At the RPBE+D3(BJ) level, w-AlN (biaxial ε∥ = -1%, (0001) plane) shows an electron effective mass of 0.44 m0.

According to DFT (PBEsol), FePt2Ni (space group Pmmm) has a ν_VRH of 0.309, a polycrystalline longitudinal sound velocity of 4.876 km/s, a polycrystalline shear wave velocity of 2.566 km/s and a Debye temperature from elastic wave velocities of 362.2 K.

According to r²SCAN+U, orthorhombic Ba1 Cr1 F4 (space group Fddd, no. 70) has a ΔEf of -3.4 eV atom⁻¹.

At the PBEsol on HSE06 bands with spin–orbit coupling level, tetragonal Al2 Os1 (space group I4/mmm, no. 139) (biaxial ε∥ = +0.5%, (110) plane) shows an electron mobility (directional average, 300 K) of 101.7 cm²/Vs, an electron mobility μn (avg. in strained plane, T = 300 K) of 105.4 cm²/Vs and an electron drift mobility at room temperature, perpendicular to the strain plane of 94.34 cm²/Vs.

According to DFT (r2SCAN), tetragonal Al2 C1 Co2 Y1 (space group P4/mmm, no. 123) (remark: the magnetic order is undecided) has a total magnetic moment per atom of 0.3 μ_B/atom.

At the PBEsol, Reuss's bound at 300 K level, SrHfSiO5 (space group C2/c) shows a PBEsol Reuss bulk modulus KR at room temperature of 110 GPa.

According to PET-OMat, quasi-harmonic to first order (on a structure that the potential relaxed and DFT didn't), La5Sb3As (space group P63/mcm) has a direction-averaged linear CTE at room temperature (MLIP) of 10.7 ×10⁻⁶ K⁻¹, a MLIP-predicted mode-averaged Gruneisen parameter at room temperature of 1.23, an αa(300 K) from a machine-learned interatomic potential of 3.3 ×10⁻⁶ K⁻¹, a coefficient of thermal expansion in the b direction at room temperature calculated with a machine learning interatomic potential of 3.3 ×10⁻⁶ K⁻¹ and a thermal expansion coefficient along the c axis at room temperature from a machine-learned potential of 25.4 ×10⁻⁶ K⁻¹.

According to DFT (PBEsol), AlB2-type NbB2 (space group P6/mmm, no. 191) (biaxial ε∥ = +1%, (11-20) plane) (remark: without LO-TO splitting) has a highest phonon wavenumber at q = 0 (without LO–TO splitting) of 810 cm-1.

Experiment gives V3Si (A15, Pm-3n) a density of 5.67 g/cm³ (fast-neutron irradiated, hydrostatic weighing). According to DFT (r2SCAN), A15 V3Si (spin polarisation off) has a calculated density of 5.87 g/cm3, a cohesive energy of 5.18 eV atom⁻¹ and a D(EF) of 1.75 per eV per atom.

At the rev-vdW-DF2 level, monoclinic InSe shows a volume of 27 Å³/atom.

At the PBEsol+DMFT at 600 K, paramagnetic level, alpha-NaMnO2 (double counting: following, kelvin: 600) shows a paramagnetic DFT+DMFT gap of 2.4 eV, a max. long-lived local moment mz (DMFT, PM phase) of 3.9 μ_B and a highest DMFT-calculated instantaneous local moment along the quantization axis of 3.98 μ_B.

At the r²SCAN+U+rVV10 level, monoclinic Cl6 Fe1 Li1 Tl2 (space group P2_1/c, no. 14) shows a max. atomic moment of 4.06 μ_B, a magnetisation μ0M of 0.00 T and a min(E_non-FM) − EFM of -9.6 meV per magnetic atom.